Simulation summary

| Compound | Space group | Method | Unscreened Drude ħω_p [eV] | Smallest eigenvalue of the unscreened plasma frequency tensor [eV] | Lowest-energy plasmon [eV] | −ε′/ε″ (633 nm) | Solar energy absorption of an opaque layer [%] | Daylight transmittance of a 10 nm film [%] |
|---|---|---|---|---|---|---|---|---|
| LaRuSb2 | P4/nmm | r²SCAN+rVV10 | 3.93 | 2.17 | 15.46 | 0.36 | 44 | 36 |